DFT results

Within r2SCAN+rVV10, Ba8AgAs5 (I-4) is found to have a shear modulus of 18.9 GPa, a Young's modulus of 47.2 GPa, a Poisson ratio of 0.25, a density of 5.32 g/cm³, a hydrostatic bulk modulus of 31.4 GPa and a universal anisotropy index of 0.40.

Within r2SCAN with HSE06 band edges, O_S in zinc blende ZnS (#216) (at the chemical potential limit most favorable to the defect) is found to have a formation energy with Fermi level in mid gap of 0.65 eV.

rhombohedral Zn₃BeS₄ (#160) was studied in DFT (r2SCAN), where its mean electron mass equals 0.24 electron masses.

Within the Bethe-Salpeter equation (on r2SCAN's bands), monoclinic Na₂MgZrS₄ (#10) (gap: G0W0) is found to have a binding energy of the lowest singlet exciton by the Bethe-Salpeter equation of 0.321 eV, a separation of the first bright exciton from the lowest singlet of 0.000 meV, a separation of the lowest singlet from the first that isn't dark of 0.000 meV, a total oscillator strength of the first bright exciton of 0.31 per nm³ and a best-polarised oscillator strength of the first bright exciton of 0.9 per nm³.

Within optB88-vdW, SrAu2Al3 (P6/mmm) is found to have an energy of formation of -0.59 eV per atom.

Within r2SCAN+rVV10, tetragonal Ba₂Ag₃AuSb₄ (#115) is found to have a volume of 26.7 Å³ per atom.

Na4MgGe2S6 (C2) was studied in DFT (r2SCAN), where its volume equals 21.3 Å³ per atom.

hexagonal ordered W₀.₅Mo₀.₅O₃ (#174) was studied in DFT (r2SCAN), where its volume equals 15.4 Å³ per atom.